Q: What does SCAN give for tetragonal ordered Sc₀.₅Al₀.₅N in P-4m2 (-2% isotropic strain within the (001) plane)?
A: The theoretical energy gap is 2.52 eV.

Task: estimate the HSE06 result for tetragonal Fr₂ScF₅ in P4/mmm.
Answer: theoretical energy gap 7.77 eV

Task: estimate the r²SCAN+rVV10 result for tetragonal TmOI in P4/nmm (remark: 4f levels left out).
Answer: theoretical energy gap 3.72 eV

Task: estimate the LDA result for trigonal Ca₂SnSe₃ in P-3m1.
Answer: theoretical energy gap 1.15 eV

Q: What does r2SCAN give for tetragonal NbW₂Ir₃ in P4/mmm?
A: The theoretical energy gap is 0.00 eV.

Q: What does HSE06 give for monoclinic AgAl₂O(BO₃)₂ in C2?
A: The theoretical energy gap is 1.72 eV.

Q: What does HSE06 give for Cs3Re2OCl10 in I4/mmm?
A: The theoretical energy gap is 1.30 eV.

Q: What does PBEsol give for cubic Ni₃AgN in Pm-3m (biaxially strained by +3% in the (001) plane, cell otherwise fixed)?
A: The theoretical energy gap is 0.00 eV.

Q: What does HSE06 give for monoclinic Hf₂Ni₂P₃ in C2/m?
A: The theoretical energy gap is 0.00 eV.

Q: What does HSE06 give for K2MgGe in Cmcm?
A: The theoretical energy gap is 0.21 eV.

Q: What does optB88-vdW give for the (100) surface of MgLaPdSi2 in I-4m2 (10.4 Å film)?
A: The theoretical energy gap is 0.00 eV.

Task: estimate the HSEsol result for a (010) slab of triclinic AuGaTe₃ in P-1 (t_film = 12.8 Å).
Answer: theoretical energy gap 0.35 eV

Task: estimate the r2SCAN result for orthorhombic AgHg₅Cu in Imm2 (using the AgAu₅Cu cell parameters).
Answer: theoretical energy gap 0.00 eV

Q: What does HSE06 give for tetragonal IrPt₂Zn in P4/mmm?
A: The theoretical energy gap is 0.00 eV.

Q: What does HSE06 give for orthorhombic NbPtTe₅ in Cmcm?
A: The theoretical energy gap is 0.00 eV.

Task: estimate the WC result for CrAg2 in I4/mmm.
Answer: theoretical energy gap 0.00 eV